Task: estimate the MACE-MPA-0+D3(BJ) (machine-learned potential) result for monoclinic Bi4STe5 (space group Cm) (remark: without LO-TO splitting).
Answer: ω_max(Γ) 203 cm^-1

Task: estimate the DFT (r2SCAN) result for the (11-20) surface plane of hexagonal MgNH (space group P6/m) (terminated by 2 H, with MgNH beneath, from the bulk band edges).
Answer: surface ionization potential 4.9 eV

Task: estimate the r²SCAN + SOC result for rhombohedral PaCuBi2S6 (space group R3).
Answer: magnitude of the valence-band spin splitting 28 meV, spin-orbit-induced spin splitting in the conduction band 300 meV and spin-splitting parameter α of the conduction band 1.2 eV Å

Q: What does PBE0 give for C on Al's site next to Ga on Al's site in α-Al2O3 (space group R-3c)?
A: The metastable (+1/0) charge transition level above the VBM is 5.16 eV.